Simulation summary

compound, space group, functional, result
hexagonal WC, P-6m2, PBE+SOC, volume of the conventional unit cell 20.98 Å³; number of atoms in the cell 2
cubic Bi₂₄GeO₄₀Sn, P23, r2SCANh, volume of the conventional unit cell 1062 Å³; number of formula units Z 1